Calculated properties

Q: What does rev-vdW-DF2 give for a sheet of alpha-silver difluoride (2 layers)?
A: The cleaving energy is 0.54 J m⁻².

Q: What does r²SCAN+D3(BJ) give for a sheet of Nb2W2MoS10 in Cm (2 layers)?
A: The cleaving energy is 0.50 J m⁻².

Task: estimate the rev-vdW-DF2 result for a sheet of litharge (lead monoxide) (4 layers).
Answer: cleaving energy 0.29 J m⁻²

Task: estimate the r²SCAN+D3(BJ) result for a sheet of Hg3AsSe3SI in P63mc (1 layer).
Answer: cleaving energy 0.36 J m⁻²

Q: What does LDA give for a sheet of cadmium(II) chloride (CdCl2) in R-3m (2 layers)?
A: The cleaving energy is 0.11 J m⁻².

Task: estimate the r²SCAN+D3(BJ) result for a sheet of antimony(III) phosphate (SbPO4) in P21/m (2 layers).
Answer: cleaving energy 0.57 J m⁻²

Q: What does SevenNet-0+D3(BJ) (machine-learned potential) give for a sheet of Hf1 S2 Se2 Sn1 in Pm (2 layers)?
A: The cleaving energy is 0.35 J m⁻².

Task: estimate the r²SCAN+D3(BJ) result for a sheet of B4 N3 P1 in R-3m (5 layers).
Answer: cleaving energy 0.32 J m⁻²

Q: What does PBE+D3(BJ) give for a sheet of ordered WS0.5Se1.5 in P2/m (2 layers)?
A: The cleaving energy is 0.58 J m⁻².

Task: estimate the r²SCAN+rVV10 result for a sheet of SnO in Pmn21 (1 layer).
Answer: cleaving energy 0.36 J m⁻²

Q: What does PBE+D3(BJ) give for a sheet of Ta2ZnS4 (tantalum zinc sulfide) in P-3m1 (1 layer)?
A: The cleaving energy is 0.57 J m⁻².

Q: What does r²SCAN+D3(BJ) give for a sheet of Sn3Se2S4 in P-1 (1 layer)?
A: The cleaving energy is 0.28 J m⁻².

Q: What does LDA give for a sheet of PbCdTe2 (lead cadmium telluride) in R3m (1 layer)?
A: The cleaving energy is 0.22 J m⁻².

Task: estimate the PBE+D3(BJ) result for a sheet of ZrSn3Se8 (zirconium tin selenide) in P-3m1 (1 layer).
Answer: cleaving energy 0.38 J m⁻²

Q: What does r²SCAN+rVV10 give for a sheet of S1 Se1 Si1 in P3m1 (2 layers)?
A: The cleaving energy is 0.30 J m⁻².

Task: estimate the rev-vdW-DF2 result for a sheet of MnSnCl6 (manganese tin chloride) in R3 (1 layer).
Answer: cleaving energy 0.19 J m⁻²

Task: estimate the PBE+D3(BJ) result for a sheet of ordered In0.25Ga0.75Se in P21/m (3 layers).
Answer: cleaving energy 0.31 J m⁻²

Q: What does PBE+D3(BJ) give for a sheet of niobium diselenide (NbSe2) in P63/mmc (3 layers)?
A: The cleaving energy is 0.70 J m⁻².

Task: estimate the MACE-MPA-0+D3(BJ) (machine-learned potential) result for a sheet of ordered GaSe0.5S0.5 in P-3m1 (1 layer).
Answer: cleaving energy 0.33 J m⁻²

Task: estimate the PBE+D3 result for a sheet of BiInSe3 (bismuth indium selenide) in P21/m (2 layers).
Answer: cleaving energy 0.35 J m⁻²

Task: estimate the PBE+D3(BJ) result for a sheet of antimony sulfide (Sb2S3) in C2/m (1 layer).
Answer: cleaving energy 0.31 J m⁻²

Task: estimate the PBE+D3(BJ) result for a sheet of tetragonal FeTe in P4/nmm (2 layers).
Answer: cleaving energy 0.62 J m⁻²

Q: What does PBE+D3(BJ) give for a sheet of alpha-V2O5 in Pmmn (2 layers)?
A: The cleaving energy is 0.43 J m⁻².

Task: estimate the PBE+D3(BJ) result for a sheet of C1 I1 Y1 in C2/m (2 layers).
Answer: cleaving energy 0.29 J m⁻²

Task: estimate the PBE+D3(BJ) result for a sheet of rhombohedral indium monoselenide (3 layers).
Answer: cleaving energy 0.32 J m⁻²

Task: estimate the PBE+D3(BJ) result for a sheet of ordered AlSb0.5As0.5 in P4mm (4 layers).
Answer: cleaving energy 0.45 J m⁻²

Q: What does LDA give for a sheet of S1 Se1 Ti1 in P3m1 (2 layers)?
A: The cleaving energy is 0.37 J m⁻².

Q: What does r²SCAN+D3(BJ) give for a sheet of S3 Se3 Sn2 Ti1 in R3 (3 layers)?
A: The cleaving energy is 0.32 J m⁻².

Task: estimate the PET-OMat-S+D3(BJ) (machine-learned potential) result for a sheet of ordered Hf0.5Zr0.5S1.5Se0.5 in Cm (2 layers).
Answer: cleaving energy 0.43 J m⁻²

Task: estimate the PET-MAD-S 1.6+D3(BJ) (machine-learned potential) result for a sheet of ordered GaTe0.5Se0.5 in P3m1 (2 layers).
Answer: cleaving energy 0.29 J m⁻²

Q: What does SevenNet-0+D3(BJ) (machine-learned potential) give for a sheet of tetragonal bismuth chloride oxide in P4/nmm (3 layers)?
A: The cleaving energy is 0.42 J m⁻².

Q: What does PET-MAD-S 1.6+D3(BJ) (machine-learned potential) give for a sheet of ordered WS1.5Se0.5 in Pm (2 layers)?
A: The cleaving energy is 0.52 J m⁻².